First-principles data

We ran r2SCAN on Sc3Pd2Mg3Si (P-62m) and found that its unit cell volume is 172.8 Å³ and its number of formula units Z is 1.
When B1 mercuric telluride is calculated with PBEsol, the unit-cell volume (8 atoms) is 215.8 Å³ and the volume per atom is 26.97 Å³.
When Mg6AlSn (Amm2) is calculated with TM, the unit-cell volume is 337.7 Å³ and the number of formula units Z is 2.
We ran rVV10 on rock-salt ScC (Fm-3m) and found that its unit-cell volume (Z = 4) is 103.9 Å³.
We ran HISS+SOC on MoTa2W3 (Cmm2) and found that its volume of the unit cell is 196.4 Å³ and its number of formula units Z is 2.
When Sn4Pb2STe5 (P3m1) is calculated with MACE-MPA-0 (machine-learned potential), the cell volume is 389.8 Å³ and the number of formula units Z is 1.
We ran PBEsol on RuBi2FeO6 (R3) and found that its unit cell volume (hexagonal axes) is 363.3 Å³, its number of atoms in the cell is 30 and its volume per atom is 12.11 Å³.
When LiAgIn2 (Fm-3m) is calculated with vdW-DF, the volume of the unit cell (16 atoms) is 354.8 Å³.
When γ-CuI (F-43m) is calculated with revTPSS, the unit-cell volume is 217.2 Å³ and the number of formula units Z is 4.
When Nb13Co11Ge12 (Pm) is calculated with r2SCAN, the unit cell volume is 515.2 Å³, the number of formula units Z is 1 and the volume per atom is 14.31 Å³.
When ordered K0.5Li0.5FeO2 (Pc) is calculated with r2SCAN, the unit cell volume (16 atoms) is 231.0 Å³ and the volume per atom is 14.44 Å³.
When Ge5Te6 (R-3m) is calculated with r²SCAN+D4, the cell volume V (hexagonal axes, 33 atoms) is 910.8 Å³.
When Hf3Zr3B3N2 (Cm) is calculated with PBEsol, the volume of the unit cell (Z = 2) is 310.1 Å³.
When KEuSiS4 (P21) is calculated with RPBE, the unit cell volume is 401.8 Å³ and the number of formula units Z is 2.
We ran PET-OMat-S (machine-learned potential) on Sc5Te (P4/mmm) and found that its unit cell volume (Z = 1) is 144.7 Å³.
We ran r2SCAN on MnAg3Au12 (P4/mmm) and found that its unit cell volume (16 atoms) is 277.4 Å³.
When Ba2CaUO6 (P21/c) is calculated with r2SCAN, the cell volume (20 atoms) is 327.6 Å³ and the volume per atom is 16.38 Å³.
When Fe14CoGa (Cmmm) is calculated with PET-OMat-S (machine-learned potential), the unit cell volume is 372.0 Å³, the number of formula units Z is 2 and the volume per atom is 11.62 Å³.
When ZrHfNiSi3 (Amm2) is calculated with HSE06, the cell volume (12 atoms) is 194.7 Å³.
When LiZn2AlO4 (I-42m) is calculated with AM05, the conventional cell volume (Z = 2) is 176.4 Å³ and the volume per atom is 11.03 Å³.
When BaSrAu3 (Amm2) is calculated with r2SCAN, the conventional cell volume is 582.2 Å³, the number of atoms in the cell is 20 and the volume per atom is 29.11 Å³.
We ran PET-MAD-S 1.6+D3(BJ) (machine-learned potential) on LuInCl6 (C2) and found that its volume of the conventional unit cell (16 atoms) is 440.1 Å³.
We ran r2SCAN on LuRuB4 (Pbam) and found that its unit cell volume (Z = 4) is 235.0 Å³.
We ran SevenNet-l3i5 (machine-learned potential) on Cr4S3Se3 (R3) and found that its conventional cell volume (hexagonal axes) is 565.0 Å³, its number of atoms in the cell is 30 and its volume per atom is 18.83 Å³.
We ran HSE06 on rutile MoO2 (P42/mnm) and found that its cell volume is 67.68 Å³, its number of formula units Z is 2 and its volume per atom is 11.28 Å³.
When LaPt6B2 (P6/mmm) is calculated with r2SCAN, the unit cell volume is 151.9 Å³, the number of formula units Z is 1 and the volume per atom is 16.88 Å³.
We ran RPBE on Cs2TaBiS6 (Fm-3m) and found that its volume of the unit cell is 1194 Å³ and its number of formula units Z is 4.
We ran HSE06 on Ag3Ir7S12 (C2/m) and found that its cell volume V is 816.2 Å³ and its number of formula units Z is 2.
We ran OFR2 on ZrPdAgTl (F-43m) and found that its unit cell volume is 295.7 Å³ and its number of atoms in the cell is 16.
We ran PET-OMat-S (machine-learned potential) on Fe3Pd4Si (I4/mmm) (remark: not the ground state) and found that its cell volume V (16 atoms) is 220.9 Å³.
When Ge5C (P-6m2) is calculated with HSE06, the volume of the unit cell is 229.6 Å³ and the number of formula units Z is 2.
We ran PBE on CsPbBrCl2 perovskite (P4/mmm) and found that its volume of the unit cell is 197.5 Å³ and its number of formula units Z is 1.